First-principles data

AM05 run on Bi1 Mn1 O6 Sr2 (Fm-3m) (remark: another spin order may be lower) finished: total magnetization per formula unit = 3.37 μ_B
r2SCAN+rVV10 run on Na1 Te2 Tl1 (I-42d) finished: total magnetization per formula unit = 0.00 μ_B
r2SCAN+rVV10 run on Re1 Se4 Sn1 (P2/m) (remark: another spin order may be lower) finished: total magnetization per formula unit = 1.37 μ_B
r2SCAN meta-GGA run on CaSn2O3 (Pnma) finished: total magnetization per formula unit = 0.00 μ_B
r2SCAN meta-GGA run on Al7 Mo1 Pt2 (P4mm) finished: total magnetization per formula unit = 0.00 μ_B
r2SCAN meta-GGA run on NaNO2 (sodium nitrite) (P-421m) finished: total magnetization per formula unit = 0.00 μ_B
r2SCAN+U run on CuGa2O4 (copper(II) gallate) (I41/amd) finished: total magnetization per formula unit = 0.00 μ_B
r2SCAN meta-GGA run on Cu3S4 (Fd-3m) finished: total magnetization per formula unit = 0.00 μ_B